First-principles data

Compound & Symmetry & Method & E$_{hull}$ [meV/atom] & Cohesive energy E$_c$ [eV per atom] & Mass density [g/cm³] & measured \\
\hline
NaLiO2 & P63/mmc & r²SCAN & 0.0 & 3.48 & 2.56 & - \\
Ba2TiO4 & I4/mmm & r²SCAN & 15 & 6.15 & 5.99 & Ba2TiO4 (P21/c): density = 5.3 g/cm³ (pycnometric) \\